Computed values

crystal	symmetry	method	result
Mn23B3C3	#160	r2SCAN	manganese 3d occupation number per atom 5.7; Mn 3d-band center vs. EF (occupied states) -2.85 eV; boron 2p occupation number per atom 2.9; B 2p-band center vs. EF (occupied states) -4.08 eV; carbon 2p occupation number per atom 3.6; C 2p-band center vs. EF (occupied states) -5.14 eV
LiTaN2	#15	r2SCAN	tantalum 5d occupation number per atom 2.6; occupied Ta 5d band centre relative to the VBM -4.03 eV; nitrogen 2p occupation number per atom 4.3; occupied N 2p band centre relative to the VBM -2.89 eV